Computed values

Crystal  Space group  Case  Theory  Result
LaNi5Sb3  Cmcm, No. 63  element: La  a learned potential, harmonic, on a structure that the potential relaxed and DFT didn't  ratio of the lowest phonon gap's upper edge to its lower (1 if there is no gap) by a learned potential 1; zero-point energy by a learned potential 28.9 meV per atom; vibrational entropy at 298 K by a learned potential 328.5 J/(mol K); mean frequency of La's vibrations by a learned potential 86 cm⁻¹; root-mean-square displacement of La along one axis at 298 K by a learned potential 0.109 Å
Li8Y  I4/mmm, No. 139  element: Y  a learned potential, harmonic, on a structure that the potential relaxed and DFT didn't  ratio of the lowest phonon gap's upper edge to its lower (1 if there is no gap) by a learned potential 1; zero-point energy by a learned potential 38.0 meV per atom; vibrational entropy at 298 K by a learned potential 265.5 J/(mol K); mean frequency of Y's vibrations by a learned potential 87 cm⁻¹